[HSE06] zircon-type LuVO4, H at an interstitial site: (+/0) CTL above the VBM = 3.19 eV, (+/0) CTL below the CBM = 1.29 eV
[r2SCAN with HSE06 band edges] BeAs2 (C2/c, monoclinic), Be-site vacancy, 8f (0.08, 0.19, 0.08) (remark: further charges may be stable): (0/−) CTL above the VBM = 0.08 eV, (0/−) CTL below the CBM = 0.93 eV, (−/2−) CTL above the VBM = 0.44 eV, (−/2−) CTL below the CBM = 0.57 eV
[DD-RSH-CAM] tuite (Ca3(PO4)2), O-site vacancy, Wyck. 18h, x/a = 0.16, y/b = 0.84, z/c = 0.57 (remark: further charges may be stable): (2+/0) CTL above the VBM = 5.06 eV, (2+/0) CTL below the CBM = 4.48 eV
[HSE06] HgCdTe2 (P-4m2), Li on Cd's site: (0/−) CTL above the VBM = 0.02 eV, (0/−) CTL below the CBM = 0.70 eV
[HSE06] zinc-blende InP, H at an interstitial site adjacent to a substitutional N impurity at the P site (remark: at or just beyond a band edge in HSE06): (0/−) CTL above the VBM = 1.44 eV, (0/−) CTL below the CBM = -0.08 eV
[HSE06] monoclinic HfO2 (P21/c, monoclinic), substitutional N impurity at the O site adjacent to a substitutional F impurity at the O site (remark: at or just beyond a band edge in HSE06): (−/2−) CTL above the VBM = 5.81 eV, (−/2−) CTL below the CBM = -0.12 eV
[r2SCAN+rVV10 with HSE06 band edges] ScInSe2 (R3m), interstitial Sc (remark: further charges may be stable): (+/0) CTL above the VBM = 0.39 eV, (+/0) CTL below the CBM = 0.00 eV
[HSE06] SrCuSF (P4/nmm, tetragonal), substitutional O impurity at the F site: (0/−) CTL above the VBM = 0.14 eV, (0/−) CTL below the CBM = 2.73 eV
[r2SCAN with HSE06 band edges] Ca3Al2As4 (C2/c, monoclinic), substitutional C impurity at the As site, 8f (0.15, 0.09, 0.94): (0/−) CTL above the VBM = 0.01 eV, (0/−) CTL below the CBM = 1.72 eV
[HSE06] BaAg2SnSe4 (I222, orthorhombic), antisite Ag on the Ba sublattice: (0/−) CTL above the VBM = 0.03 eV, (0/−) CTL below the CBM = 0.83 eV
[r2SCAN] melt-quenched amorphous SiO2, substitutional Al impurity at the Si site, site-averaged (remark: the same calculation in HSE06 failed its lab check; a learned potential made the glass): (0/−) CTL above the VBM = 1.15 eV
[r2SCAN with HSE06 band edges] RbAg3S2 (C2/m, monoclinic), substitutional F impurity at the S site, atomic position 4i: 0.2, 0, 0.7: (+/−) CTL above the VBM = 0.62 eV, (+/−) CTL below the CBM = 0.53 eV